| Compound | Space group | Theory | Result |
|---|---|---|---|
| bismuth telluride | R$\bar{3}$m, No. 166 | MACE-MPA-0+D3(BJ) (machine-learned potential) | cell volume (hexagonal axes, 15 atoms) 508.2 Å³ |
| LiScPtSn | F$\bar{4}$3m, No. 216 | DFT-r2SCAN | cell volume (Z = 4) 272.9 Å³ |